Computed values

Crystal, Space group, Method, Volume of the conventional unit cell (18 atoms) [Å³]
AlRe2O6, P2_1/c, r²SCAN, 184.0